Computed values

Ga3MgBa (space group I-4m2, no. 119) was studied in r²SCAN+SOC, where its D(E) averaged from about 0.4 eV below to about 0.4 eV above E_F equals 0.323 states/eV per atom.
BiGa2Rh5Y2 (space group P4/mbm, no. 127) was studied in r²SCAN, where its resistivity × MFP, worst axis equals 159 ×10⁻¹⁶ Ω m².
A Se interstitial (Se(i)) in ordered ZrSe0.5S1.5 (space group C2/m, no. 12) (in the growth that favours it most) was studied in r²SCAN+rVV10 with HSE06 band edges (remark: further charges may be stable), where its E_form (E_F at midgap) equals 1.46 eV.
A Cl substitutional on O (ClO) in CrCaO4 (space group I41/amd, no. 141) was studied in r²SCAN with HSE06 band edges, where its PL FWHM (300 K, hole capture, initial charge 0) equals 0.61 eV.
TlHgO(PO4) (space group C2/c) was studied in r²SCAN, where its number of electrons in occupied 6s states per Tl atom equals 0.7, its VBM-referenced center of mass of the occupied Tl 6s partial DOS equals -5.79 eV, its number of electrons in occupied 6p states per Tl atom equals 0.7, its VBM-referenced center of mass of the occupied Tl 6p partial DOS equals -4.28 eV, its number of electrons in occupied 5d states per Hg atom equals 9.8 and its VBM-referenced center of mass of the occupied Hg 5d partial DOS equals -5.00 eV.
Ga2ZnCo9 (space group P4/mmm, no. 123) (at 4 GPa) was studied in GAM, where its net spin moment equals 1.14 Bohr magnetons per atom.
Within r²SCAN+rVV10, pyrite IrTe2 is found to have a net spin moment of 0.00 Bohr magnetons per atom.
ScFeTlCl6 (space group C2, no. 5) was studied in HSE06, where its magnitude of the largest Fe magnetic moment within atomic spheres equals 3.62 μ_B.
CuZn2Ga8 (space group P4/mmm) was studied in r²SCAN, where its spectral reflectance R(λ) at 450 nm equals 89 %, its spectral reflectance R(λ) at 550 nm equals 88 %, its spectral reflectance R(λ) at 633 nm equals 87 % and its spectral reflectance R(λ) at 650 nm equals 87 %.
a wurtz-stannite Cu2HgSiS4 (010)/β-Zr2N2S (0001) junction was studied in r²SCAN+rVV10 with HSE06 band edges, where its barrier height for holes going from Cu2HgSiS4 to Zr2N2S equals 0.0331 eV and its barrier height for electrons going from Zr2N2S to Cu2HgSiS4 equals 0.243 eV.
C10H11CdNO8 (space group P-1, no. 2) was studied in r²SCAN+rVV10, where its second-order elastic constant C11 equals 24.3 GPa, its second-order elastic constant C12 equals 22.1 GPa, its second-order elastic constant C13 equals 24.6 GPa, its second-order elastic constant C22 equals 58.7 GPa, its second-order elastic constant C23 equals 22.2 GPa and its second-order elastic constant C33 equals 44.4 GPa.
AlMgAg2Te4 (space group I-4, no. 82) was studied in r²SCAN+rVV10, where its CIELAB lightness L* equals 47, its a* value equals 2, its b* value equals -12 and its CIELAB chroma C* equals 12.